Simulation summary

HSE06 run on L21 AlPd2Zr (remark: doubtful: the k-mesh, or the interpolation on it, may be too coarse) finished: DOS within ~0.2 eV of E_F = 0.544 states/eV per atom
PBEsol+U run on LuCoZn (Imma), on the lattice of ScCoZn finished: DOS within ~0.2 eV of E_F = 0.587 states/eV per atom
mBEEF run on Ba2AgAu4Sb3 (P-4m2) finished: DOS within ~0.2 eV of E_F = 0.276 states/eV per atom
HSE06 run on GaBNSb (No. 26) finished: DOS within ~0.2 eV of E_F = 0.176 states/eV per atom
rVV10 run on SnSeTe (P3m1) finished: DOS within ~0.2 eV of E_F = 0.598 states/eV per atom, mean magnitude of the group velocity on the Fermi surface = 6.909 10⁵ m/s
WC run on Ru2NbV3 (No. 123) finished: DOS within ~0.2 eV of E_F = 1.160 states/eV per atom
optB86b-vdW run on GaAgPdPt (No. 99) finished: DOS within ~0.2 eV of E_F = 0.264 states/eV per atom, mean magnitude of the group velocity on the Fermi surface = 8.970 10⁵ m/s
PBEsol run on CdSiN2 (No. 166) finished: DOS within ~0.2 eV of E_F = 0.206 states/eV per atom, mean magnitude of the group velocity on the Fermi surface = 2.506 10⁵ m/s
HSE06 run on Mn2CoGe (F-43m), -3% biaxial strain in the (001) plane, other dimensions held (remark: doubtful: the run may have ended in a false, metastable or unconverged electronic or spin state) finished: DOS within ~0.2 eV of E_F = 0.130 states/eV per atom, near-E_F spin polarization = 99.48 %, maximum local spin moment = 3.941 μ_B, strain energy per atom = 24.62 meV/atom, average in-plane stress (tensile positive) = -10.51 GPa
WC run on AlSc4Mg3 (No. 123) finished: DOS within ~0.2 eV of E_F = 0.983 states/eV per atom
r2SCAN+rVV10 run on GaZnFe4N2 (No. 187) finished: DOS within ~0.2 eV of E_F = 0.424 states/eV per atom, near-E_F spin polarization = -9.32 %, maximum local spin moment = 2.654 μ_B
OFR2 run on Ba3Al2Ge2 (Immm) finished: DOS within ~0.2 eV of E_F = 0.424 states/eV per atom